According to HSE06, Tl3Bi3PaSe8 (R-3m) has a theoretical least direct gap of 1.05 eV.
At the GFN1-xTB (tight binding) level, Cu₄CdHgBr₈ (Amm2) (remark: doubtful) shows a hole mass (harmonic mean over directions) of 3.619 m_e.